GGA-PBEsol predicts that Ca2Ni2Zn (space group Immm, No. 71) has a unit cell volume (Z = 2) of 184.3 Å³ and a volume per atom of 18.43 Å³.

MACE-MPA-0 (machine-learned potential) predicts that Fe2Pd8Ru (space group C2/m, No. 12) has a unit cell volume (Z = 2) of 325.2 Å³ and a volume per atom of 14.78 Å³.

r2SCAN+rVV10 predicts that Tl2BrCl (space group Fm-3m, No. 225) has a unit cell volume of 464.8 Å³ and a number of atoms in the cell of 16.

SevenNet-l3i5 (machine-learned potential) predicts that PbB2ZrS3O3 (space group P1, No. 1) has a unit cell volume of 177.6 Å³ and a number of atoms in the cell of 10.

r²SCAN predicts that MgCd2Hg3S6 (space group P3m1, No. 156) has a unit cell volume of 303.7 Å³, a number of atoms in the cell of 12 and a volume per atom of 25.30 Å³.

PET-OMat-S (machine-learned potential) predicts that InGa2As3 (space group P3m1, No. 156) has a unit cell volume of 154.7 Å³, a number of formula units Z of 1 and a volume per atom of 25.78 Å³.

PET-MAD-S 1.6 (machine-learned potential) gives Zr2CN (space group P4/mmm, No. 123) a unit cell volume of 50.41 Å³ and a number of atoms in the cell of 4.

r2SCAN0 gives H3PO4 (space group P21/c) a unit cell volume of 319.0 Å³ and a number of formula units Z of 4.

GGA-PBE predicts that W6ZnSiS6 (space group P-6, No. 174) has a unit cell volume (Z = 1) of 249.2 Å³.

r2SCAN+rVV10 gives Cs9Ag3Sb2I6 (space group R-3m, No. 166) a unit cell volume (hexagonal axes, Z = 3) of 2594 Å³.

DFT-LDA predicts that Ag2GaVTe4 (space group I-4, No. 82) has a unit cell volume of 454.0 Å³ and a number of atoms in the cell of 16.

GGA-PBEsol gives Zr3Al3C5 (space group P63/mmc, No. 194) a unit cell volume of 264.4 Å³, a number of formula units Z of 2 and a volume per atom of 12.02 Å³.